{"compound": "HgTaS2", "space_group": "No. 166", "method": "r2SCAN+D3", "net moment [μB/formula unit]": 0.00}